{"formula": "CrCo4", "sg": "I4/m", "xc": "MEAM (force field)", "unit cell volume (10 atoms) [Å³]": 111.2}
{"formula": "RuTlSn4", "sg": "Cmcm", "xc": "r2SCAN+rVV10", "unit cell volume [Å³]": 580.3, "number of formula units Z": 4}
{"formula": "Zn3In2Se6", "sg": "R3", "xc": "HSE", "unit cell volume (hexagonal axes) [Å³]": 860.0, "number of formula units Z": 3}
{"formula": "Ag2FeGaF7", "sg": "Imma", "xc": "PBE+U", "unit cell volume (44 atoms) [Å³]": 626.1, "volume per atom [Å³]": 14.23}
{"formula": "CsTaWO6", "sg": "Ima2", "xc": "r²SCAN", "unit cell volume (36 atoms) [Å³]": 563.8}
{"formula": "Ti3MoRh2", "sg": "P4/mmm", "xc": "r2SCAN+rVV10", "unit cell volume [Å³]": 89.44, "number of formula units Z": 1, "volume per atom [Å³]": 14.91}
{"formula": "Zr2RuIn", "sg": "P4/mmm", "xc": "vdW-DF2", "unit cell volume [Å³]": 86.97, "number of formula units Z": 1}
{"formula": "Pd4Te3SeCl8", "sg": "Cm", "xc": "r2SCAN+D3(BJ)", "unit cell volume (Z = 2) [Å³]": 743.1}
{"formula": "SrIBr", "sg": "P3m1", "xc": "r2SCAN+rVV10", "unit cell volume [Å³]": 122.0, "number of atoms in the cell": 3, "volume per atom [Å³]": 40.66}
{"formula": "BaZr(BO3)2", "sg": "R-3", "xc": "HSE", "unit cell volume (hexagonal axes) [Å³]": 396.0, "number of formula units Z": 3}
{"formula": "NaCl-type cadmium(II) telluride", "xc": "r²SCAN", "unit cell volume [Å³]": 225.2, "number of atoms in the cell": 8}
{"formula": "GdTaO4 (gadolinium orthotantalate)", "sg": "I41/a", "xc": "r²SCAN", "unit cell volume (24 atoms) [Å³]": 306.5}
{"formula": "NaCuZnS2", "sg": "P21/m", "xc": "HSEsol", "unit cell volume [Å³]": 176.6, "number of formula units Z": 2, "volume per atom [Å³]": 17.66}
{"formula": "CdAsP", "sg": "I212121", "xc": "WC", "unit cell volume (Z = 4) [Å³]": 276.8}
{"formula": "Cd3Se2Te", "sg": "Immm", "xc": "GGA-PBEsol", "unit cell volume (Z = 2) [Å³]": 287.9}
{"formula": "CsMgF3", "sg": "Pm-3m", "xc": "PBE+D3(BJ)", "unit cell volume [Å³]": 74.71, "number of formula units Z": 1}